First-principles data

We ran r²SCAN+SOC on electron carriers in Hg2S3Zn (space group Cmc21) (remark: The undoped crystal's own electrons and holes change the coefficient by 10 μV/K or more up to 10¹⁸ per cm³ at 900 K, and the second set's often at heavier doping and lower temperature too. Those values hang on the gap, and on giving electrons and holes the same relaxation time. r2SCAN usually makes a gap too narrow. HSE06 gives these bands a gap of 1.25 eV) and found that its 900 K Seebeck coefficient when doped to 1e+18 carriers per cubic centimeter is -300 μV/K and its 900 K Seebeck coefficient when doped to 1e+19 carriers per cubic centimeter is -166 μV/K.

We ran r2SCAN on Ag2MgPo4Si (space group I-4) and found that its volume is 34.6 A^3/atom.

We ran r²SCAN+rVV10 and r²SCAN on Ba4Bi2O (space group I4mm) and found that its Fröhlich coupling constant α for electrons is 0.909, its electron polaron stabilization energy is 17 meV, its electron polaron effective mass is 0.25 m₀, its hole–LO-phonon Fröhlich coupling α_h is 1.12, its hole polaron stabilization energy is 22 meV and its polaron mass for holes is 0.40 m₀.

When Ag3CuO12V4 (space group Immm) is calculated with PBEsol (remark: doubtful: the average over energy may be far from the value at the Fermi level itself, and can even change the other way), the electronic density of states near the Fermi level (within about 0.4 eV) is 0.376 states/eV per atom.

When Mg replacing In (MgIn) in GaInS3 (space group Cmc21) (growth conditions most conducive to defect formation) is calculated with r²SCAN+rVV10 with HSE06 band edges (remark: further charges may be stable), the formation energy for E_F in the middle of the band gap is 0.37 eV.

When C10H11MnO3 (space group P21/m) is calculated with r²SCAN+rVV10, the shear modulus G is 6.5 GPa, the modulus of elasticity is 16.6 GPa, the transverse contraction ratio is 0.27, the calculated density is 1.65 g cm⁻³, the K is 12.0 GPa and the A^U is 0.88.

We ran r2SCAN on Ca2N (space group Fd-3m) and found that its Ca-site V_zz is 0.75 ×10²¹ V/m², its (V_xx − V_yy)/V_zz at the Ca site is 0.00, its magnitude of C_Q(Ca) is 0.738 MHz, its highest-frequency Ca NQR line is 0.158 MHz, its N-site V_zz is -1.01 ×10²¹ V/m² and its (V_xx − V_yy)/V_zz at the N site is 0.00.

When Cr2Ir9Ni (space group P4/mmm) is calculated with r2SCAN, the Cr-site V_zz is -0.44 ×10²¹ V/m², the (V_xx − V_yy)/V_zz at the Cr site is 0.00, the magnitude of C_Q(Cr) is 1.59 MHz, the highest-frequency Cr NQR line is 0.793 MHz, the Ni-site V_zz is -0.56 ×10²¹ V/m² and the (V_xx − V_yy)/V_zz at the Ni site is 0.00.

When C3F3N3 (space group C2/c) is calculated with r²SCAN+D4, the volume is 13.4 A^3/atom.

We ran r2SCAN on CrP2RbS7 (space group C2) and found that its E_hull is 0.0 meV atom⁻¹, its atomisation energy per atom is 3.61 eV atom⁻¹ and its calculated density is 2.58 g cm⁻³.

We ran r2SCAN on Ca3PtAl3 (space group C2/m) and found that its C44 is 35.9 GPa, its C55 is 36.5 GPa, its C66 is 23.4 GPa, its C15 is -1.1 GPa, its C25 is 8.0 GPa and its C35 is -1.9 GPa.

We ran r2SCAN on InNb8Sb (space group P4/mmm) and found that its ΔH_f is -0.08 eV atom⁻¹.

When BaCdMgSb2 (space group Pnma) is calculated with rev-vdW-DF2, the theoretical minimum direct energy gap is 0.50 eV.

When Hf4InN2S (space group P-6m2) is calculated with r2SCAN, the In 5s contribution to N(E_F) in states per eV per In atom is 0.018, the In 5p contribution to N(E_F) in states per eV per In atom is 0.16, the Hf 5d contribution to N(E_F) in states per eV per Hf atom is 0.48, the N 2p contribution to N(E_F) in states per eV per N atom is 0.068 and the S 3p contribution to N(E_F) in states per eV per S atom is 0.042.

When Na2CaNpCl8 (space group P2/m) is calculated with r²SCAN+U, the minimum neptunium–chlorine bond distance d_min is 2.60 Å, the minimum calcium–chlorine bond distance d_min is 2.62 Å and the minimum sodium–chlorine bond distance d_min is 2.68 Å.

When a Mg monovacancy (VMg) in olivine-type Mg2S4Si (4c position, (x, y, z) = (0.23, 0.25, 0.49), growth chemical potentials minimizing the defect's E_form) is calculated with r²SCAN with HSE06 band edges (remark: further charges may be stable), the E_form at the VBM (q = +2) is 1.15 eV, the E_form at the VBM (q = 0) is 2.39 eV, the E_form at the VBM (q = -1) is 3.31 eV and the E_form at the VBM (q = -2) is 4.70 eV.

We ran r2SCAN on Be5Au/H-terminated diamond(110) and found that its specific interface energy γ_i is 0.73 J/m^2.

When AgLiSe (space group P63/mmc) is calculated with r²SCAN+D4, the ΔH_f is -0.62 eV atom⁻¹.

We ran r2SCAN on ordered Ti3Ga0.25Al0.75 (space group Pmmm) and found that its average volume of titanium atoms by Bader partitioning is 14.4 Å3, its average volume of gallium atoms by Bader partitioning is 23.7 Å3 and its average volume of aluminum atoms by Bader partitioning is 23.2 Å3.

When cristobalite-type BO4P is calculated with HSE06+D3, the theoretical minimum direct energy gap is 9.89 eV.

When a vacancy of Mg next to interstitial H in MgO (space group Fm-3m) is calculated with HSE06, the pairing energy (Fermi level at the valence band maximum, > 0 is attractive) is 1.54 eV, the pairing energy (Fermi level in the middle of the gap, > 0 is attractive) is 2.77 eV, the pairing energy (Fermi level at the conduction band minimum, > 0 is attractive) is -0.55 eV and the pairing energy (neutral defects, > 0 is attractive) is 7.20 eV.

We ran r2SCAN on Bi2CaO4 (space group C2/c) and found that its shear modulus G is 21 GPa and its modulus of elasticity is 52 GPa.

When MnPdTi4 (space group P4/mmm) is calculated with r2SCAN, the Ti 3d contribution to N(E_F) in states per eV per Ti atom is 1.01, the Mn 3d contribution to N(E_F) in states per eV per Mn atom is 1.29 and the Pd 4d contribution to N(E_F) in states per eV per Pd atom is 0.19.

We ran r2SCAN on FeGaPdTi (space group F-43m) and found that its Drude plasma energy ħΩ_p is 3.10 eV, its rms band velocity at the Fermi level is 3.52 ×10⁵ m/s and its figure of merit ρ_0λ is 18.7 ×10⁻¹⁶ Ω m².

We ran HSE06 on BiCr2O8Tl (space group P-3) and found that its theoretical energy band gap is 3.06 eV.

When Hf4C2Se (space group R-3m) is calculated with r2SCAN, the net spin moment with SOC is 0.32 μB per formula unit.

We ran r²SCAN with HSE06 band edges on Pt on Ta's site in B-Ta2O5 (space group C2/c) and found that its full width at half maximum of the emission band at room temperature for electron capture at charge 0 is 0.62 eV.

When a Sc monovacancy (VSc) in BaCuScSeTe2 (space group Cmcm) is calculated with r²SCAN+rVV10 with HSE06 band edges (remark: further charges may be stable), the transition level ε(-/3-) measured from the VBM is 0.27 eV and the transition level ε(-/3-) measured down from the CBM is 0.75 eV.

We ran r2SCAN on Na3(HSO4)(SO4) (space group P21/c) and found that its H-site V_zz is 1.28 ×10²¹ V/m², its (V_xx − V_yy)/V_zz at the H site is 0.41, its magnitude of C_Q(H) is 0.088 MHz and its highest-frequency H NQR line is 0.075 MHz.

We ran r2SCAN on Rb4Pa3UO12 (space group Im-3m) and found that its net magnetization is 0.035 T.

When a film of SiS2(110) (Ibam) on AgAlTe2(101) (I-42d) is calculated with r²SCAN+rVV10, the work per unit area to separate the interface into two free surfaces is 0.196 J/m^2, the shortest interfacial contact distance is 2.86 Å and the interface dipole is -0.436 eV.

When Ba2CaTe3 (space group P-3m1) (at 600 K) is calculated with r²SCAN+rVV10, the 100 × F_cubic/F_harmonic at classical thermal displacements is 28, the 4ph percentage of the scattering rate of heat-carrying modes is 18 and the percentage contribution of tunneling to thermal conductivity is 8.